First-principles data

* BaScAuTe₃ (space group P2₁/m, #11): DFT-PBEsol energy of formation -1.13 eV/atom
* EuIn2As2 (space group P63/mmc): HSEsol energy of formation -0.76 eV/atom
* PbWTe₃ (space group P1̄, #2): r2SCAN+rVV10 energy of formation -0.23 eV/atom
* SrTiSiO₅ (space group C2/c, #15): PBE0 energy of formation -3.18 eV/atom
* TiW₃S₇Se (space group P3m1, #156): rev-vdW-DF2 energy of formation -1.00 eV/atom
* CuScSnTe3 (space group P21/m): r2SCAN+rVV10 energy of formation -0.66 eV/atom
* ordered RbBr₀.₅Cl₂.₅ (space group Pmc2₁, #26): r2SCAN+rVV10 energy of formation -1.30 eV/atom
* FeNi₂Zn (space group I4/mmm, #139): DFT-r2SCAN energy of formation -0.16 eV/atom
* Pu₇GeCl₁₂ (space group R3̄, #148): r2SCAN+U energy of formation -2.09 eV/atom
* Y₂RuIn (space group P4/mmm, #123): DFT-r2SCAN energy of formation -0.52 eV/atom
* SrAl₂ZrO₆ (space group P4/mmm, #123): TPSS (remark: doubtful: it includes the strain energy of another functional's geometry) energy of formation -3.07 eV/atom
* FeCo₄Ni₃ (space group R3m, #160): MACE-MPA-0 (machine-learned potential) energy of formation 0.03 eV/atom
* BaPdGe₃ (space group I4mm, #107): DFT-r2SCAN energy of formation -0.59 eV/atom
* BaPb₂Te₃ (space group P3̄m1, #164): PET-OMAD-S (machine-learned potential) energy of formation -0.81 eV/atom
* Ba₂MgO₃ (space group Immm, #71): DFT-PBEsol energy of formation -2.44 eV/atom
* Ta₄N₅ (space group I4/m, #87): DFT-r2SCAN energy of formation -1.27 eV/atom